Compound, Space group, Theory, Volume of the conventional unit cell (Z = 2) [Å³]
Lu4S3O4, "Amm2, orthorhombic", MACE-MPA-0 (machine-learned potential), 352.2